We ran r2SCAN on Os₂Sc (space group Fd3̄m) and found that its energy of formation is -0.36 eV/atom.

When Er₂NO (space group R3̄m) is calculated with SevenNet-l3i5 (machine-learned potential) (remark: not the ground state), the elastic constant C44 is 93.13 GPa, the Poisson's ratio (Hill average) is 0.271, the longitudinal speed of sound in a polycrystal is 5.118 km/s, the transverse speed of sound in a polycrystal is 2.869 km/s and the elastic Debye temperature is 396.8 K.

When RuNiCa₂Si₂ (space group P4̄m2) is calculated with r2SCAN, the absorption of a small sphere in water (400 to 700 nm) is 23 μm²/μm³ and the absorption of a small sphere in water (700 to 1350 nm) is 5.8 μm²/μm³.

When ZnRh₅La₂B₂ (space group P4/mbm) is calculated with r2SCAN, the interband ε2 (3 eV) is 13 and the interband ε2 (5 eV) is 12.